Simulation summary

With PET-OMat-S+D3(BJ) (machine-learned potential), we obtain for moissanite-6H (silicon carbide) a unit cell volume of 123.2 Å³ and a number of formula units Z of 6.
Calculations on Ga2Te5 [Cmc21] with r2SCAN+rVV10 yield a volume of the conventional unit cell of 905.2 Å³ and a number of atoms in the cell of 28.
Calculations on NbTa2W3 [Cmm2] with PET-OMAD-S (machine-learned potential) yield a unit-cell volume of 199.3 Å³, a number of atoms in the cell of 12 and a volume per atom of 16.61 Å³.
Calculations on Mg2HgZn2Te5 [R3m] with PBE yield a conventional cell volume (hexagonal axes, 30 atoms) of 987.9 Å³.
Calculations on ReTeMo2O12 [I4mm] with PET-OMAD-S (machine-learned potential) yield a unit-cell volume (Z = 2) of 465.2 Å³ and a volume per atom of 14.54 Å³.
With PBEsol, we obtain for Cu3Ag3Sn2Bi2 [Pm] a unit cell volume (10 atoms) of 195.0 Å³ and a volume per atom of 19.50 Å³.
Calculations on TlTi2F7 [Cmmm] with r2SCAN+U yield a volume of the unit cell of 275.8 Å³, a number of atoms in the cell of 20 and a volume per atom of 13.79 Å³.
With r2SCAN, we obtain for B3Al3P2Sb4 [P3m1] a conventional cell volume (Z = 1) of 240.2 Å³ and a volume per atom of 20.02 Å³.
With r2SCAN, we obtain for RhIr6Pt [Fm-3m] a cell volume of 456.3 Å³, a number of formula units Z of 4 and a volume per atom of 14.26 Å³.
With PBE0, we obtain for CsNaMg2As2 [P4mm] a volume of the conventional unit cell of 175.2 Å³ and a number of formula units Z of 1.
With HSE06, we obtain for nickel oxide [Cmcm] a cell volume V of 73.76 Å³ and a number of atoms in the cell of 8.
With PBEsol, we obtain for LaRu2GeN [Cmcm] a unit cell volume (Z = 4) of 318.7 Å³.
Calculations on Na3GaAs2 [Ibam] with r2SCAN yield a unit cell volume (Z = 4) of 585.4 Å³.
With r2SCAN, we obtain for Ta2GaSi [P6_3/mmc] a volume of the conventional unit cell (8 atoms) of 139.3 Å³.
Calculations on alpha-Sr2VO4 [I4/mmm] with PBE yield a cell volume (14 atoms) of 186.5 Å³.
With PBEsol, we obtain for TiNbCu2 [P2/m] a cell volume V of 112.2 Å³ and a number of formula units Z of 2.
With optB86b-vdW, we obtain for Ta3Ga [Cmcm] a unit cell volume (16 atoms) of 273.1 Å³ and a volume per atom of 17.07 Å³.
Calculations on Ge4Si [C2/m] with PET-OMAD-S (machine-learned potential) yield a volume of the conventional unit cell of 442.5 Å³, a number of formula units Z of 4 and a volume per atom of 22.12 Å³.
With r2SCAN, we obtain for Ga2AlAs3 [P63mc] a unit cell volume of 273.6 Å³, a number of formula units Z of 2 and a volume per atom of 22.80 Å³.
With r2SCAN+D3(BJ)+SOC, we obtain for NbSn3S2Se6 [P3m1] a volume of the conventional unit cell of 287.3 Å³ and a number of atoms in the cell of 12.
With r2SCAN, we obtain for gadolinium chloride [P6_3/mmc] a volume of the unit cell of 181.1 Å³, a number of atoms in the cell of 8 and a volume per atom of 22.64 Å³.
With r2SCAN, we obtain for Nb12RhSn3 [Pmmm] a cell volume V of 291.8 Å³, a number of atoms in the cell of 16 and a volume per atom of 18.24 Å³.
With PBEsol, we obtain for Ta6BSi2 [P-62m] a unit cell volume of 136.2 Å³ and a number of formula units Z of 1.
With r2SCAN+SOC, we obtain for Ga3Al2As4Sb [R3m] a unit cell volume (hexagonal axes, 30 atoms) of 719.3 Å³ and a volume per atom of 23.98 Å³.